{"formula": "Na2CuP", "sg": "Cmcm", "xc": "r2SCAN+rVV10", "mean mass of the heavier carrier [mₑ]": 0.72}
{"formula": "perovskite KCuF3", "sg": "I4/mcm", "xc": "r2SCAN+rVV10", "energy of formation [eV per atom]": -2.4}
{"formula": "NbMo", "sg": "Cmme", "xc": "DFT (PBEsol)", "Poisson's ratio (Hill average)": 0.330, "longitudinal speed of sound in a polycrystal [km/s]": 5.982, "transverse speed of sound in a polycrystal [km/s]": 3.016, "elastic Debye temperature [K]": 396.9, "measured": "Nb0.5Mo0.5 (alloy, bcc, Im-3m): Debye temperature 380 K (calorimetric)"}
{"formula": "AlGa2", "sg": "Fm-3m", "xc": "RPBE", "volume [Å³ per atom]": 21}
{"formula": "AlBNP", "sg": "P3m1", "case": "-1% uniaxial strain along [1-100]", "xc": "PET-MAD-S 1.6+D3(BJ) (machine-learned potential)", "energy relative to the unstrained cell [meV/atom]": 1.256, "uniaxial stress, positive in tension [GPa]": -3.518}
{"formula": "LiI", "sg": "Fm-3m", "xc": "DFT (PBEsol)", "density [g/cm³]": 4.324, "mean distance to the nearest neighbour [Å]": 2.951, "lattice constant a [Å]": 5.902, "mean distance from the Li site to its 6 nearest neighbours [Å]": 2.951, "measured": "density 4.06 g/cm³ (B1), a = 6 Å (rock salt, X-ray diffraction)"}
{"formula": "RuCoSi2", "sg": "P4/mmm", "xc": "PET-OMat-S (machine-learned potential)", "energy of formation [eV per atom]": -0.5}
{"formula": "brownmillerite Sr2ScGaO5", "xc": "DFT (r2SCAN)", "shear modulus [GPa]": 63, "Young's modulus [GPa]": 162}